{"compound": "AsO5Ta", "space_group": "P4/nmm, no. 129", "method": "r2SCAN meta-GGA", "volume of the unit cell (Z = 2) [Å³]": 178.6}
{"compound": "BaLi2O8W2", "space_group": "P21/c, no. 14", "method": "r2SCAN meta-GGA", "volume of the conventional unit cell (Z = 4) [Å³]": 861.6}
{"compound": "GaO4Ta", "space_group": "I41/amd, no. 141", "method": "MACE-MPA-0 (machine-learned potential)", "unit cell volume (24 atoms) [Å³]": 271.9}
{"compound": "PdSr2", "space_group": "I4/mmm, no. 139", "method": "r²SCAN-L", "unit-cell volume [Å³]": 209.0, "number of formula units Z": 2}
{"compound": "Zr3Nb2Ga3", "space_group": "P63/mcm", "method": "r2SCAN meta-GGA", "volume of the unit cell [Å³]": 302.1, "number of formula units Z": 2}
{"compound": "MgN2Ta", "space_group": "P63/mmc, no. 194", "method": "r2SCAN meta-GGA", "cell volume [Å³]": 84.72, "number of atoms in the cell": 8, "volume per atom [Å³]": 10.59}
{"compound": "F6LuNa2Rb", "space_group": "P42/n, no. 86", "method": "r2SCAN meta-GGA", "volume of the unit cell (40 atoms) [Å³]": 620.8}
{"compound": "F2Mg", "space_group": "R-3, no. 148", "method": "r²SCAN+U", "cell volume V (hexagonal axes) [Å³]": 951.5, "number of atoms in the cell": 54, "volume per atom [Å³]": 17.62}
{"compound": "IrS2ScSe", "space_group": "Pnma, no. 62", "method": "HSE06+D3", "conventional cell volume [Å³]": 347.8, "number of formula units Z": 4}
{"compound": "FeTa4V", "space_group": "C2/m, no. 12", "method": "HSE06 hybrid DFT", "remark": "doubtful", "volume of the unit cell (Z = 2) [Å³]": 197.8}
{"compound": "Fe2TaN3", "space_group": "Cmc21", "method": "r2SCAN meta-GGA", "cell volume [Å³]": 284.4, "number of atoms in the cell": 24}
{"compound": "Ge3Te5", "space_group": "R-3m, no. 166", "method": "r²SCAN+rVV10", "cell volume V (hexagonal axes) [Å³]": 647.0, "number of atoms in the cell": 24}
{"compound": "Ca2Cu3Pt", "space_group": "R-3m, no. 166", "method": "r²SCAN+SOC", "unit-cell volume (hexagonal axes, Z = 3) [Å³]": 309.1, "volume per atom [Å³]": 17.17}
{"compound": "C2SiZr", "space_group": "R3m, no. 160", "method": "GGA-PBE", "volume of the unit cell (hexagonal axes) [Å³]": 161.4, "number of formula units Z": 3, "volume per atom [Å³]": 13.45}
{"compound": "Ge3SrW5", "space_group": "P-1, no. 2", "method": "r2SCAN meta-GGA", "unit cell volume [Å³]": 1395, "number of atoms in the cell": 72}
{"compound": "FrAg2CuSe2", "space_group": "C2/m", "method": "GGA-PBEsol", "cell volume (Z = 2) [Å³]": 384.2}